DFT results

* Cs2TlFeF6 (Fm-3m): r²SCAN+U lowest optical vibration at Γ in either order 32 cm⁻¹, spin-phonon shift at Γ 1 cm⁻¹